First-principles data

With r²SCAN with HSE06 band edges, we obtain for Cu-site vanadium in BaSrCu$_{2}$Se$_{2}$F$_{2}$ [No. 99] (in the growth that favours it most) a defect formation energy ΔH$_{D}$,q (q = +1, E$_{F}$ = E$_{V}$) of 1.73 eV, a defect formation energy ΔH$_{D}$,q (q = 0, E$_{F}$ = E$_{V}$) of 3.30 eV, a defect formation energy ΔH$_{D}$,q (q = -1, E$_{F}$ = E$_{V}$) of 5.24 eV and a defect formation energy ΔH$_{D}$,q (q = -2, E$_{F}$ = E$_{V}$) of 7.78 eV. Calculations on the point defect $\mathrm{K_{Ba}}$ in BaTi$_{2}$O$_{5}$ [No. 62] (in the growth that favours it most) with r²SCAN with HSE06 band edges (remark: further charges may be stable) yield a defect formation energy ΔH$_{D}$,q (q = -1, E$_{F}$ = E$_{V}$) of 2.79 eV. With r²SCAN+rVV10 with HSE06 band edges, we obtain for the point defect $\mathrm{S_{Cd}}$ in ordered CdTe$_{0.75}$S$_{0.25}$ [No. 25] (site 1a at 0 0 0, in the growth that favours it most) (remark: further charges may be stable) a defect formation energy ΔH$_{D}$,q (q = +2, E$_{F}$ = E$_{V}$) of 2.21 eV, a defect formation energy ΔH$_{D}$,q (q = +1, E$_{F}$ = E$_{V}$) of 2.14 eV, a defect formation energy ΔH$_{D}$,q (q = 0, E$_{F}$ = E$_{V}$) of 2.32 eV, a defect formation energy ΔH$_{D}$,q (q = -1, E$_{F}$ = E$_{V}$) of 3.44 eV and a defect formation energy ΔH$_{D}$,q (q = -2, E$_{F}$ = E$_{V}$) of 4.44 eV. Calculations on the point defect $\mathrm{Ru_{Ta}}$ in B-Ta$_{2}$O$_{5}$ (in the growth that favours it most) with r²SCAN with HSE06 band edges (remark: further charges may be stable) yield a defect formation energy ΔH$_{D}$,q (q = +1, E$_{F}$ = E$_{V}$) of -0.25 eV, a defect formation energy ΔH$_{D}$,q (q = 0, E$_{F}$ = E$_{V}$) of 1.10 eV, a defect formation energy ΔH$_{D}$,q (q = -1, E$_{F}$ = E$_{V}$) of 3.71 eV, a defect formation energy ΔH$_{D}$,q (q = -2, E$_{F}$ = E$_{V}$) of 6.89 eV and a defect formation energy ΔH$_{D}$,q (q = -3, E$_{F}$ = E$_{V}$) of 10.62 eV. With r²SCAN with HSE06 band edges, we obtain for Sn on the Ba site in BaSnSi3O9 [P-6c2, No. 188] (in the growth limit that most favours this defect) (remark: further charges may be stable) a defect formation energy ΔH$_{D}$,q (q = -1, E$_{F}$ = E$_{V}$) of 6.09 eV and a defect formation energy ΔH$_{D}$,q (q = -2, E$_{F}$ = E$_{V}$) of 12.61 eV. With r²SCAN with HSE06 band edges, we obtain for the point defect $\mathrm{Al_{Mg}}$ in ordered Mg$_{0.5}$Zn$_{0.5}$S [No. 26] (in the growth that favours it most) a defect formation energy ΔH$_{D}$,q (q = +1, E$_{F}$ = E$_{V}$) of -2.43 eV, a defect formation energy ΔH$_{D}$,q (q = 0, E$_{F}$ = E$_{V}$) of 1.39 eV and a defect formation energy ΔH$_{D}$,q (q = -1, E$_{F}$ = E$_{V}$) of 5.23 eV. Calculations on the point defect $\mathrm{O_{Cl}}$ in ScOCl [No. 59] (in the growth that favours it most) with r²SCAN+rVV10 with HSE06 band edges yield a defect formation energy ΔH$_{D}$,q (q = +1, E$_{F}$ = E$_{V}$) of 1.50 eV, a defect formation energy ΔH$_{D}$,q (q = 0, E$_{F}$ = E$_{V}$) of 2.60 eV and a defect formation energy ΔH$_{D}$,q (q = -1, E$_{F}$ = E$_{V}$) of 4.22 eV. With r²SCAN+rVV10 with HSE06 band edges, we obtain for the point defect $\mathrm{S_{i}}$ in ordered BaSe$_{0.8}$S$_{0.2}$ [No. 71] (in the growth that favours it most) (remark: further charges may be stable) a defect formation energy ΔH$_{D}$,q (q = +2, E$_{F}$ = E$_{V}$) of 0.71 eV, a defect formation energy ΔH$_{D}$,q (q = +1, E$_{F}$ = E$_{V}$) of 0.97 eV, a defect formation energy ΔH$_{D}$,q (q = 0, E$_{F}$ = E$_{V}$) of 1.09 eV and a defect formation energy ΔH$_{D}$,q (q = -2, E$_{F}$ = E$_{V}$) of 5.97 eV.